Computed values

Cs2ScInI6 (Fm-3m, #225) by r2SCAN+rVV10 -> average partial charge on cesium by Bader partitioning 0.87 e, average partial charge on scandium by Bader partitioning 1.79 e, average partial charge on indium by Bader partitioning 0.67 e, average partial charge on iodine by Bader partitioning -0.70 e
C9H7NO (P21/c, #14) by r2SCAN+rVV10 -> average partial charge on carbon by Bader partitioning 0.17 e, average partial charge on hydrogen by Bader partitioning 0.15 e, average partial charge on oxygen by Bader partitioning -1.23 e, average partial charge on nitrogen by Bader partitioning -1.36 e
Sr6Sn5N2 (Pmmn, #59) by r2SCAN -> average partial charge on strontium by Bader partitioning 1.38 e, average partial charge on tin by Bader partitioning -0.92 e, average partial charge on nitrogen by Bader partitioning -1.83 e
Hf6NiRu5 (Immm) by r2SCAN -> average partial charge on hafnium by Bader partitioning 1.55 e, average partial charge on nickel by Bader partitioning -1.00 e, average partial charge on ruthenium by Bader partitioning -1.66 e
Sr3AgSn2 (Pnma, #62) by r2SCAN -> average partial charge on strontium by Bader partitioning 1.35 e, average partial charge on silver by Bader partitioning -0.81 e, average partial charge on tin by Bader partitioning -1.61 e
C12H14I2N2 (P21/c, #14) by r2SCAN+rVV10 -> average partial charge on carbon by Bader partitioning 0.20 e, average partial charge on hydrogen by Bader partitioning 0.12 e, average partial charge on nitrogen by Bader partitioning -1.35 e, average partial charge on iodine by Bader partitioning -0.69 e
TlHgGaCl4 (C2/m, #12) by r2SCAN+rVV10 -> average partial charge on thallium by Bader partitioning 0.78 e, average partial charge on mercury by Bader partitioning 0.06 e, average partial charge on gallium by Bader partitioning 1.64 e, average partial charge on chlorine by Bader partitioning -0.62 e
RbNaThBr6 (P-31c, #163) by r2SCAN+rVV10 -> average partial charge on rubidium by Bader partitioning 0.86 e, average partial charge on sodium by Bader partitioning 0.88 e, average partial charge on thorium by Bader partitioning 2.47 e, average partial charge on bromine by Bader partitioning -0.70 e
BaPb4Zr2Ti3O15 (Pm, #6) by r2SCAN -> average partial charge on barium by Bader partitioning 1.58 e, average partial charge on lead by Bader partitioning 1.41 e, average partial charge on zirconium by Bader partitioning 2.65 e, average partial charge on titanium by Bader partitioning 2.29 e, average partial charge on oxygen by Bader partitioning -1.29 e
Ca2Ga3Ge (Pmm2, #25) by r2SCAN -> average partial charge on calcium by Bader partitioning 1.40 e, average partial charge on gallium by Bader partitioning -0.58 e, average partial charge on germanium by Bader partitioning -1.07 e
W6MoCr (P4/mmm, #123) by r2SCAN -> average partial charge on tungsten by Bader partitioning -0.10 e, average partial charge on molybdenum by Bader partitioning 0.18 e, average partial charge on chromium by Bader partitioning 0.41 e
Y2O2(CO3) (Cmcm) by r2SCAN -> average partial charge on yttrium by Bader partitioning 2.27 e, average partial charge on carbon by Bader partitioning 2.38 e, average partial charge on oxygen by Bader partitioning -1.38 e
Rb4V3F10 (I4/mmm, #139) by r2SCAN+U -> average partial charge on rubidium by Bader partitioning 0.90 e, average partial charge on vanadium by Bader partitioning 1.61 e, average partial charge on fluorine by Bader partitioning -0.84 e
Ag3SeS (C2/m, #12) by r2SCAN -> average partial charge on silver by Bader partitioning 0.37 e, average partial charge on selenium by Bader partitioning -0.45 e, average partial charge on sulfur by Bader partitioning -0.67 e
Ta6CN (P-31c, #163) by r2SCAN -> average partial charge on tantalum by Bader partitioning 0.67 e, average partial charge on carbon by Bader partitioning -2.12 e, average partial charge on nitrogen by Bader partitioning -1.89 e
Tl2SnGeI6 (P4mm) by r2SCAN+rVV10 -> average partial charge on thallium by Bader partitioning 0.69 e, average partial charge on tin by Bader partitioning 0.96 e, average partial charge on germanium by Bader partitioning 0.72 e, average partial charge on iodine by Bader partitioning -0.51 e
YCoIn4 (Cmcm, #63) by r2SCAN -> average partial charge on yttrium by Bader partitioning 1.60 e, average partial charge on cobalt by Bader partitioning -0.65 e, average partial charge on indium by Bader partitioning -0.24 e
La3Ga4Si2 (C2/m) by r2SCAN -> average partial charge on lanthanum by Bader partitioning 1.40 e, average partial charge on gallium by Bader partitioning -0.60 e, average partial charge on silicon by Bader partitioning -0.91 e
LaBi2O4F (P4/mmm, #123) by r2SCAN -> average partial charge on lanthanum by Bader partitioning 2.18 e, average partial charge on bismuth by Bader partitioning 1.92 e, average partial charge on oxygen by Bader partitioning -1.29 e, average partial charge on fluorine by Bader partitioning -0.85 e
BaPt3P2 (C2/m) by r2SCAN -> average partial charge on barium by Bader partitioning 1.41 e, average partial charge on platinum by Bader partitioning -0.49 e, average partial charge on phosphorus by Bader partitioning 0.02 e
YFeAl4 (P21/m) by r2SCAN -> average partial charge on yttrium by Bader partitioning 1.52 e, average partial charge on iron by Bader partitioning -3.27 e, average partial charge on aluminum by Bader partitioning 0.44 e
BaYAgS3 (Cmcm) by r2SCAN -> average partial charge on silver by Bader partitioning 0.22 e, average partial charge on barium by Bader partitioning 1.51 e, average partial charge on yttrium by Bader partitioning 2.03 e, average partial charge on sulfur by Bader partitioning -1.25 e
LiTl3Mn2Br9 (P-3m1, #164) by r2SCAN+U+rVV10 -> average partial charge on lithium by Bader partitioning 0.90 e, average partial charge on thallium by Bader partitioning 0.76 e, average partial charge on manganese by Bader partitioning 1.40 e, average partial charge on bromine by Bader partitioning -0.67 e
CsLiCeS3 (P21/m) by r2SCAN+rVV10 -> average partial charge on cesium by Bader partitioning 0.82 e, average partial charge on lithium by Bader partitioning 0.87 e, average partial charge on cerium by Bader partitioning 1.96 e, average partial charge on sulfur by Bader partitioning -1.22 e
La4Rh2Ag (Cc, #9) by r2SCAN -> average partial charge on lanthanum by Bader partitioning 1.18 e, average partial charge on rhodium by Bader partitioning -1.77 e, average partial charge on silver by Bader partitioning -1.19 e
C6H12PON3 (R3m) by r2SCAN+rVV10 -> average partial charge on carbon by Bader partitioning 0.15 e, average partial charge on hydrogen by Bader partitioning 0.06 e, average partial charge on phosphorus by Bader partitioning 3.08 e, average partial charge on oxygen by Bader partitioning -1.53 e, average partial charge on nitrogen by Bader partitioning -1.05 e
Cs3Cu2SnBr9 (P-3m1, #164) by r2SCAN+rVV10 -> average partial charge on cesium by Bader partitioning 0.85 e, average partial charge on copper by Bader partitioning 0.72 e, average partial charge on tin by Bader partitioning 1.46 e, average partial charge on bromine by Bader partitioning -0.60 e
Sc5BeAl4 (P4/mmm) by r2SCAN -> average partial charge on scandium by Bader partitioning 1.29 e, average partial charge on beryllium by Bader partitioning -1.24 e, average partial charge on aluminum by Bader partitioning -1.31 e
ScRu2Ge (P4/mmm, #123) by r2SCAN -> average partial charge on scandium by Bader partitioning 1.50 e, average partial charge on ruthenium by Bader partitioning -0.75 e, average partial charge on germanium by Bader partitioning 0.00 e
PdV4S8 (I-4m2, #119) by r2SCAN -> average partial charge on palladium by Bader partitioning 0.39 e, average partial charge on vanadium by Bader partitioning 1.55 e, average partial charge on sulfur by Bader partitioning -0.82 e
La3NiRh (C2/m) by r2SCAN -> average partial charge on lanthanum by Bader partitioning 1.01 e, average partial charge on nickel by Bader partitioning -1.32 e, average partial charge on rhodium by Bader partitioning -1.72 e
HfNbFe2 (Fm-3m, #225) by r2SCAN -> average partial charge on hafnium by Bader partitioning 1.30 e, average partial charge on niobium by Bader partitioning 0.66 e, average partial charge on iron by Bader partitioning -0.98 e